First-principles data

C6H4AgN3O3 [P21/c]
functional: r2SCAN+rVV10 shifted to the HSE06 gap
zero-frequency electronic refractive index: 1.80
ε_∞: 3.25
n(589 nm): 1.85
static electronic birefringence: 0.221
Δn at 589 nm: 0.250
Abbe no.: 23

LiCdPSe₄ [I4̄]
functional: r2SCAN+rVV10 shifted to the HSE06 gap
zero-frequency electronic refractive index: 2.34
ε_∞: 5.46
n(589 nm): 2.48
static electronic birefringence: 0.113
Δn at 589 nm: 0.118
Abbe no.: 12

cubic SrHfO₃
functional: r2SCAN shifted to the HSE06 gap
zero-frequency electronic refractive index: 1.95
ε_∞: 3.79
n(589 nm): 1.98
Abbe no.: 43
E_onset (direct absorption, α = 1/μm): 5.68 eV
calculated offset of the absorption onset above the band gap: 0.32 eV

LiCeAgSe₃ [P2₁/m]
functional: r2SCAN shifted to the HSE06 gap
zero-frequency electronic refractive index: 3.68
ε_∞: 13.5
n(589 nm): 2.83
static electronic birefringence: 0.215
Δn at 589 nm: 0.859
E_onset (direct absorption, α = 1/μm): 0.84 eV

CeAuBr₆ [C2/m]
functional: r2SCAN+rVV10 shifted to the HSE06 gap
zero-frequency electronic refractive index: 2.48
ε_∞: 6.14
n(589 nm): 2.29
static electronic birefringence: 0.726
Δn at 589 nm: 0.491
E_onset (direct absorption, α = 1/μm): 1.17 eV

CeHgBr6 [P-31m]
functional: r2SCAN+rVV10 shifted to the HSE06 gap
zero-frequency electronic refractive index: 2.12
ε_∞: 4.48
n(589 nm): 2.34
static electronic birefringence: 0.106
Δn at 589 nm: 0.178
E_onset (direct absorption, α = 1/μm): 2.39 eV

Na3Eu(PO4)2 [C2/m]
functional: r2SCAN shifted to the HSE06 gap
zero-frequency electronic refractive index: 1.65
ε_∞: 2.71
n(589 nm): 1.69
static electronic birefringence: 0.074
Δn at 589 nm: 0.107
Abbe no.: 16

Ca₆Al₇O₁₆F [I4̄2d]
functional: r2SCAN shifted to the HSE06 gap
zero-frequency electronic refractive index: 1.60
ε_∞: 2.55
n(589 nm): 1.61
static electronic birefringence: 0.002
Δn at 589 nm: 0.002
Abbe no.: 56
experiment: Ca6Al7O16F (cubic, I-43d): refractive index 1.601 (at 589 nm)